Q: What does r2SCAN+rVV10 give for CsCrF3 (Cc)?
A: The maximum altermagnetic splitting ΔE_max is 0.14 eV, the average altermagnetic (AM) splitting of opposite-spin bands is 0.028 eV and the altermagnetic (AM) stabilisation energy ΔE = min(E_non-AM) − min(EAM) is 5.1 meV per magnetic atom.